a film of P21/m TiS3 (10-1) on F-43m ThNiSn (110) was studied in r2SCAN+rVV10, where its work of separation equals 2.57 J/m², its shortest distance across equals 2.23 Å and its interface dipole equals 1.29 eV.
Within TASK, Be2Cd3S4Te (R3m, No. 160) is found to have a calculated band gap of 2.22 eV.
Within r²SCAN, Ba(SCN)Cl (P21/m, No. 11) is found to have an elastic constant (C46) of 1.1 GPa.
CdSnF6 (R-3, No. 148) (temperature: 300 K) was studied in r²SCAN, where its frequency below which heat is carried in 100 nm grains (50%) equals 42 cm-1 and its frequency below which heat is carried in 100 nm grains (90%) equals 165 cm-1.
Within r2SCAN+rVV10, Fe3Pd4 (R3, No. 146) is found to have a net moment of 1.54 μB per atom.
Within BLYP, HfPt2O6 (P-31m, No. 162) (remark: doubtful) is found to have a hole mass (harmonic mean over directions) of 2.270 m_e.
the interface between Ti3Rh5 and SiGe (110) was studied in r²SCAN, where its interface energy equals -0.05 J/m².
Within r²SCAN, EuPd2Cu3 (P6/mmm, No. 191) is found to have a reflectance (450 nm) of 50 %, a reflectance (550 nm) of 54 %, a reflectance (633 nm) of 57 % and a reflectance (650 nm) of 58 %.
Within r²SCAN, Ca2Au3Ga (Cm, No. 8) is found to have an elastic constant (C46) of 3.9 GPa.
Within r²SCAN, LaMn2P2 (I4/mmm, No. 139) is found to have a unscreened plasma energy of free electrons of 2.11 eV, a least unscreened plasma energy over polarisations of 1.45 eV, a lowest plasmon of 16.08 eV, a sunlight absorbed by an opaque piece of 57 %, a daylight through a 10 nm film of 30 % and a width of hyperbolic range of 0.02 eV.
Cu3MgAl2O6 (C2/m, No. 12) was studied in r²SCAN (remark: the magnetic order is undecided), where its largest atomic moment equals 0.28 μB, its magnetisation equals 0.09 T, its size of the spin polarisation at Fermi level equals 100 % and its lead of parallel spins over the best other order equals 0.0 meV per magnetic atom.
Within r2SCAN+rVV10, the (010) facet of Al(OH)2I·2H2O (C2/c, No. 15) (top layer 2 H, then 2 O) is found to have a filled surface states above valence top of 0.66 eV, an empty surface states below conduction bottom of 0.10 eV and a tensile surface stress averaged over directions of 0.3 N/m.